With r2SCAN, we obtain for the 193Ir Mössbauer parameters of Mg₄Ir₇Si₆ (space group Im-3m) a mean isomer shift δ with respect to metallic iridium of 0.00 mm/s. Calculations on the 193Ir Mössbauer parameters of Ir₅ZnAl₄ (space group P4/mmm) with r2SCAN yield a mean isomer shift δ with respect to metallic iridium of -0.60 mm/s.